DFT results

We ran DFT-r2SCAN on PdPtS2 (Pmmm) and found that its net magnetic moment per formula unit is 0.00 μB. When TaNi6In (P63/mmc) is calculated with DFT-r2SCAN, the magnetic moment is 0.00 μB per formula unit.